Simulation summary

K3Sr3Zn [Imm2] was studied in r2SCAN, where its unit cell volume (Z = 2) equals 802.1 Å³.
ZrTi$_{2}$Pt$_{3}$Si$_{3}$ [P3m1] was studied in SCAN+rVV10, where its unit cell volume (Z = 1) equals 154.6 Å³ and its volume per atom equals 17.18 Å³.